crystal  space group  functional  conventional cell volume (hexagonal axes, 57 atoms) [Å³]
La2Fe17  R-3m  DFT (PBEsol)  735.8